Calculated properties

| Crystal | Space group | Method | Unit cell volume (Z = 1) [Å³] |
|---|---|---|---|
| KAgTiF₆ | No. 149 | r²SCAN | 154.9 |